Computed values

When Sr2NbO3N in Immm is calculated with HSE06, the calculated electronic band gap is 1.20 eV.